With HSEsol, we obtain for CsK₂LiGe₄ [#62] a magnetic moment of 0.00 μB per formula unit.
Calculations on GdAgP₄O₁₂ [#14] with r²SCAN yield a net magnetic moment of 7.00 μB/formula unit.
With r²SCAN, we obtain for Pd₂Be₆B [#225] a magnetic moment per formula unit of 0.00 μB.
With r²SCAN+rVV10, we obtain for AgGa2Se4 [I-4] a net moment per formula unit of 0.64 μB.
With r²SCAN, we obtain for EuB₂S₄ [#14] a magnetic moment of 7.0 μB per formula unit.
With r²SCAN+rVV10, we obtain for Na₃VSeS₃ [#9] a total spin moment of 0.00 μB/formula unit.
With r²SCAN, we obtain for Cr₄Al₁₁ [#2] a net moment of 0.00 μB per formula unit.
Calculations on Tl₂Hg₃S₄ [#15] with PBEsol yield a magnetic moment of 0.00 μB per formula unit.
Calculations on Fe₂IrZn [#123] with AM05 (remark: other calculations of this phase find no net moment) yield a magnetic moment of 6.02 μB per formula unit.
Calculations on Fe₃Ru₂Pt₄Ni₃ [#10] with HSE06 (remark: not the ground state) yield a total spin moment per formula unit of 18.32 μB.
Calculations on Ta₂ZnAl₃ [#166] with r²SCAN yield a magnetic moment per formula unit of 0.00 μB.
Calculations on SmAsO4 [I41/a] with PBEsol+SOC (remark: other calculations of this phase find no net moment) yield a magnetic moment of 4.96 μB/formula unit.